Simulation summary

amorphous Zn59Sn24In17 oxide
functional: r²SCAN with HSE06's shift
remark: a learned potential made the glass
n (λ = 633 nm): 2.106

non-crystalline Ga2O3-ZnO-GeO2 (molar ratio 29.9:49.4:20.8)
functional: r²SCAN with HSE06's shift
remark: a learned potential made the glass
n (λ = 633 nm): 1.903

non-crystalline ZnO-In2O3-Ga2O3-SnO2 (molar ratio 69.1:10.9:10.3:9.7)
functional: r²SCAN with HSE06's shift
remark: a learned potential made the glass
n (λ = 633 nm): 2.055

non-crystalline ZnO-SnO2-Ga2O3-In2O3 (molar ratio 53.5:30.2:9.9:6.4)
functional: r²SCAN with HSE06's shift
remark: a learned potential made the glass
n (λ = 633 nm): 2.040

non-crystalline Si81N14O5 (2.511 g/cm3)
functional: r²SCAN with HSE06's shift
remark: a learned potential made the glass; this method failed a lab check: refractive index
n (λ = 633 nm): 3.895

non-crystalline ZnO-Ga2O3 (molar ratio 83:17)
functional: r²SCAN with HSE06's shift
remark: a learned potential made the glass
n (λ = 633 nm): 1.983

non-crystalline SiO2-Al2O3-TiO2 (molar ratio 68.8:25:6.2)
functional: r²SCAN with HSE06's shift
remark: a learned potential made the glass
n (λ = 633 nm): 1.553

non-crystalline Zn0.52In0.25Sn0.23O1.355
functional: r²SCAN with HSE06's shift
remark: a learned potential made the glass
n (λ = 633 nm): 2.094

amorphous Zn70Sn18In12 oxide
functional: r²SCAN with HSE06's shift
remark: a learned potential made the glass
n (λ = 633 nm): 2.098